Simulation summary

Calculations on Fe at the Sn position in 4H-S₂Sn with r2SCAN+rVV10 with HSE06 band edges yield a 0–0 transition energy for hole capture starting from charge state -1 of 1.44 eV, a Franck–Condon relaxation energy on hole trapping by the -1 charge state of 0.25 eV, an avg. phonon energy (h⁺ capture at q = -1) of 33 meV, a lower bound on the Huang–Rhys factor S for hole capture in charge state -1 of 7.4, a classical NMP hole-capture barrier (initial charge state -1) of 1.46 eV and a PL band maximum ħω_max for radiative capture of a VBM hole in charge state -1 of 1.20 eV.
With r2SCAN with HSE06 band edges, we obtain for a S vacancy in orthorhombic BeCdS₂ in No. 33 (4a site at (0.11, 0.15, 0.59)) (remark: further charges may be stable) an E_ZPL (electron capture, initial charge +2) of 1.86 eV, a dFC (electron capture, initial charge state +2) of 1.18 eV, an average phonon energy for electron capture in charge state +2 of 16 meV, a HR factor S, lower limit (e⁻ capture, charge state +2) of 72.7, a classical nonradiative multiphonon (NMP) barrier for electron capture in charge state +2 of 0.10 eV and a luminescence band maximum for radiative capture of an electron by the defect with charge +2 of 0.68 eV.
Calculations on Mo on Nb's site in BaNb2O6 in Pbam with r2SCAN with HSE06 band edges yield a 0–0 transition energy for hole capture starting from charge state 0 of 3.15 eV, a Franck–Condon relaxation energy on hole trapping by the 0 charge state of 0.88 eV, an avg. phonon energy (h⁺ capture at q = 0) of 80 meV, a lower bound on the Huang–Rhys factor S for hole capture in charge state 0 of 10.9, a classical NMP hole-capture barrier (initial charge state 0) of 1.47 eV and a PL band maximum ħω_max for radiative capture of a VBM hole in charge state 0 of 2.27 eV.
With r2SCAN with HSE06 band edges, we obtain for N at the O position in tetragonal Mo₃O₁₂Y₂ in No. 113 (4e site (0.37, 0.87, 0.69)) an E_ZPL (electron capture, initial charge 0) of 2.62 eV, a dFC (electron capture, initial charge state 0) of 0.91 eV, an average phonon energy for electron capture in charge state 0 of 71 meV, a HR factor S, lower limit (e⁻ capture, charge state 0) of 12.8, a classical nonradiative multiphonon (NMP) barrier for electron capture in charge state 0 of 0.80 eV and a luminescence band maximum for radiative capture of an electron by the defect with charge 0 of 1.71 eV.